r2SCAN predicts that ordered CaIrIn1.5Ga0.5 (Cm) has a mean net atomic charge of Ca from Bader analysis of 1.39 e, a mean net atomic charge of Ir from Bader analysis of -1.61 e, a mean net atomic charge of In from Bader analysis of 0.11 e and a mean net atomic charge of Ga from Bader analysis of 0.12 e.
r2SCAN gives Au1 N3 Y4 (P63/mmc) a saturation magnetisation μ_0M_s of 0.098 T and a spin polarization P at the Fermi energy of 4 %.
r2SCAN+rVV10 gives Pnma BaSi2O5(100) covered by I4/mmm Y2BiO2(101) a shortest interfacial contact distance of 2.40 Å and an interface dipole of 1.62 eV.
r2SCAN+rVV10 predicts that As1 Ga1 I6 K2 (R3) has a convex hull distance ΔE_hull of 157 meV atom⁻¹, a cohesive energy (E_coh) of 2.46 eV/atom, a D_calc of 4.20 g cm⁻³ and a spin-orbit-corrected formation energy per atom of -0.784 eV/atom.
r2SCAN + spin-orbit coupling predicts that Ag4 O5 Te1 (I4/m) (remark: The undoped crystal's own electrons and holes change the coefficient by 10 μV/K or more up to 10¹⁹ per cm³ at 300 K, up to 10²¹ at 600 K and up to 10²¹ at 900 K, and the second set's often at heavier doping and lower temperature too. Those values, of which some even have their sign reversed, hang on the gap, and on giving electrons and holes the same relaxation time. r2SCAN usually makes a gap too narrow. HSE06 gives these bands a gap of 0.86 eV) has an intrinsic S at room temperature of -172 μV/K, an intrinsic S at 600 K of -121 μV/K and an intrinsic S at 900 K of -110 μV/K.
r2SCAN predicts that Sn-119 Mossbauer data on Ag5 Au1 Sn2 (Pbam) has a tin isomer shift referenced to SnO2 or CaSnO3 of 2.14 mm/s and a tin quadrupole splitting Δ of -0.04 mm/s.
r2SCAN predicts that Ca1 Ga2 Ge1 (Pnma) has a DOS at E_F of 0.22 per eV per atom.
PET-OMat-S (machine-learned potential) gives Ni1 Sc3 Zn2 (P4/mmm) an isotropic shear modulus μ (Hill approximation) of 38.93 GPa, a modulus of elasticity (Hill average) of 100.5 GPa, a C11 of 122.3 GPa, a C12 of 57.45 GPa, a C13 of 65.19 GPa and a C33 of 103.3 GPa.
r2SCAN gives the (10-10) facet of B3 F12 Sr1 (P63/m) (terminated by half a plane of F, with half a plane of F and B beneath) (remark: The work function lies outside the usual range, so it may be wrong) an outward relaxation of surface F atoms relative to the slab center of 0.25 Å.
HSE06 gives Al1 Rb1 S4 Zn2 (I-42m) a calculated band gap of 2.50 eV.
r2SCAN+rVV10 gives Cd3 S1 Se2 (Cc) (remark: doubtful: it includes the strain energy of another functional's geometry) a ΔE_f of -0.74 eV/atom.
BEEF-vdW predicts that Y7LuC3N (R3m) (at 1.5 GPa) has a calculated band gap of 0.00 eV.
r2SCAN gives Al4 In1 S7 (Pmn21) an In 5s electron count per atom (filled states) of 1.3, a mean energy of the filled indium 5s states measured from the valence band edge of -3.79 eV, an In 5p electron count per atom (filled states) of 1.2, an Al 3p electron count per atom (filled states) of 1.6, a S 3p electron count per atom (filled states) of 4.7 and a mean energy of the filled sulfur 3p states measured from the valence band edge of -2.77 eV.
r2SCAN predicts that W4Fe5B6 (P4/mbm) has a shear modulus of 178 GPa and an elastic modulus (E) of 440 GPa.
r2SCAN+U predicts that lammerite (Cu3(AsO4)2) has a bulk modulus B_0 of 96 GPa.
PET-OMat-S (machine-learned potential) gives ordered PbSe0.5Te0.5 (P4/nmm) (+2.4% biaxial strain parallel to (001)) an atomic volume of 34.2 A^3/atom.
HSE06 + spin-orbit coupling gives electrons in TaN (P-62m) a S (900 K, doping 1e+18 cm⁻³) of -2 μV/K, a S (900 K, doping 1e+19 cm⁻³) of -2 μV/K, a S (900 K, doping 1e+20 cm⁻³) of -2 μV/K and a S (900 K, doping 1e+21 cm⁻³) of -5 μV/K.
r2SCAN predicts that Ac2 Li1 S6 Sb1 (P21/c) has a V_zz at the Sb nucleus of 5.33 ×10²¹ V/m², a Sb-site field-gradient asymmetry parameter of 0.13, a magnitude of the Sb quadrupole coupling constant of 70.0 MHz and a Sb NQR frequency ν_NQR (highest line) of 20.9 MHz.
r2SCAN+rVV10 with HSE06 band edges predicts that Sb on Al's site in InAl4Sb5 (Imm2) (site 4d at 0 0.2 0.0) (remark: further charges may be stable) has a zero-phonon line for electron capture in charge state +1 of 0.88 eV, a reorganization energy for electron capture by the q = +1 defect of 0.10 eV, an avg. phonon energy (e⁻ capture at q = +1) of 25 meV, a lower limit of the Huang-Rhys parameter for electron capture at q = +1 of 4.1, a classical electron capture barrier ΔE_b (initial charge +1) of 1.51 eV and an emission peak energy for radiative electron capture in charge state +1 of 0.78 eV.
PET-OMAD-S (machine-learned potential) predicts that Ga1 Ir2 Si1 Sr2 (P4mm) has a bulk modulus B_0 of 34 GPa.
HSE06 predicts that ordered Cd0.6Zn0.4S0.2Te0.8 (R3m) has a calculated band gap of 1.23 eV.
r2SCAN+U+rVV10 shifted to the HSE06 gap gives Br8 Co1 Fe2 K1 (P1) a 589 nm refractive index for polarization 31° off the c-axis of 2.09, a refractive index at 589 nm in a direction 49° from the b axis of 2.11 and a 589 nm refractive index along an indicatrix axis inclined at 44° to a of 2.14.
HSE06 gives C5H3CuIN3S (P21/c) a calculated smallest direct gap of 2.44 eV, a calculated fundamental gap including spin–orbit effects of 2.39 eV and a calculated lowest direct energy gap with spin–orbit effects of 2.43 eV.
r2SCAN+rVV10 gives In4 Sb3 Se1 (I-42m) an optical reflectivity R at 450 nm of 41 %, an optical reflectivity R at 550 nm of 38 %, an optical reflectivity R at 633 nm of 33 % and an optical reflectivity R at 650 nm of 32 %.
r2SCAN predicts that Ag6 Mg5 Mn1 (Immm) has a magnetic moment per atom of 0.00 μB per atom.
r2SCAN predicts that V3 W1 Zr2 (R-3m) has a magnitude of the V quadrupole coupling constant of 2.21 MHz, a V NQR frequency ν_NQR (highest line) of 0.453 MHz, a V_zz at the W nucleus of 25.1 ×10²¹ V/m² and a W-site field-gradient asymmetry parameter of 0.04.
r2SCAN+U predicts that Cs3NiO3 (P21/c) has a D_calc of 5.07 g cm⁻³ and a decomposition energy (negative if stable) of 12 meV atom⁻¹.
PBEsol gives Cl1 Cs1 F6 (R-3m) (uniaxial strain ε = +1% along [11-20]) a calculated band gap of 3.34 eV.
r2SCAN+U gives Ba1 Ho2 Ni1 O5 (Immm) an effective mass of electrons along the crystallographic c axis of 0.56 m_0, an electron effective mass along a of 0.86 m_0 and a conduction-band effective mass along b of 0.98 m_0.
r2SCAN gives the (100) facet of tilasite (CaMg(AsO4)F) (O-terminated, with O and CaMgAsF beneath) a position of filled surface states above the valence band edge of 0.54 eV and an isotropic surface stress f (tensile positive) of 1.5 N/m.
r2SCAN gives the (001) facet of Rh1 Si2 Y2 (C2/m) (Y-terminated, with Si beneath) an isotropic surface stress f (tensile positive) of 1.3 N/m.
r2SCAN with HSE06 band edges predicts that an Al-on-Ge substitution (AlGe) in K2NiF4-type Ca2GeO4 (at the defect's most favorable μ limit) (remark: further charges may be stable) has a formation energy (charge +1, Fermi level at VBM) of 1.18 eV.